{"compound": "InAl3S6", "space_group": "R3m", "method": "HSE06+D3", "volume of the unit cell (hexagonal axes) [Å³]": 596.4, "number of formula units Z": 3, "volume per atom [Å³]": 19.88}
{"compound": "LaZr3Al8", "space_group": "P3m1", "method": "AM05", "volume of the unit cell [Å³]": 222.2, "number of atoms in the cell": 12}
{"compound": "Ce3SnS8", "space_group": "Pm-3m", "method": "MS1", "volume of the unit cell [Å³]": 281.1, "number of atoms in the cell": 12, "volume per atom [Å³]": 23.43}
{"compound": "PtCuTe4", "space_group": "P2/m", "method": "HSE06 hybrid DFT", "volume of the unit cell [Å³]": 150.1, "number of atoms in the cell": 6}
{"compound": "BiSbSeTe2", "space_group": "Cm", "method": "PBE+D3", "volume of the unit cell [Å³]": 317.0, "number of atoms in the cell": 10}
{"compound": "TlAuSe6", "space_group": "P-1", "method": "r2SCAN+rVV10", "volume of the unit cell [Å³]": 227.2, "number of atoms in the cell": 8}
{"compound": "chalcopyrite copper indium selenide", "space_group": "I-42d", "method": "DFT (PBEsol)", "volume of the unit cell [Å³]": 386.1, "number of formula units Z": 4, "volume per atom [Å³]": 24.13}
{"compound": "HfZr3N4", "space_group": "R-3m", "method": "PET-MAD-S 1.6 (machine-learned potential)", "volume of the unit cell (hexagonal axes) [Å³]": 289.0, "number of formula units Z": 3}
{"compound": "LiAlSi", "space_group": "P4/nmm", "method": "MACE-MPA-0 (machine-learned potential)", "volume of the unit cell (6 atoms) [Å³]": 104.5, "volume per atom [Å³]": 17.42}
{"compound": "C11b Ti2Pd", "method": "r2SCAN meta-GGA", "volume of the unit cell (6 atoms) [Å³]": 95.79}
{"compound": "Ti3Ag4", "space_group": "I4/mmm", "method": "SevenNet-l3i5 (machine-learned potential)", "volume of the unit cell (14 atoms) [Å³]": 244.3, "volume per atom [Å³]": 17.45}
{"compound": "cadmium silicon diphosphide chalcopyrite", "method": "r2SCAN meta-GGA", "volume of the unit cell [Å³]": 339.7, "number of atoms in the cell": 16}
{"compound": "ordered Au3In0.5Ga0.5", "space_group": "P4/mmm", "method": "r2SCAN meta-GGA", "volume of the unit cell (8 atoms) [Å³]": 142.2}
{"compound": "thortveitite (scandium pyrosilicate)", "space_group": "C2/m", "method": "DFT (PBE)", "volume of the unit cell [Å³]": 259.2, "number of atoms in the cell": 22}
{"compound": "elpasolite Rb2NaBiF6", "method": "r2SCAN meta-GGA", "volume of the unit cell (Z = 4) [Å³]": 725.2, "volume per atom [Å³]": 18.13}
{"compound": "Bi2SnO6", "space_group": "P-31c", "method": "r2SCAN meta-GGA", "volume of the unit cell (18 atoms) [Å³]": 258.5}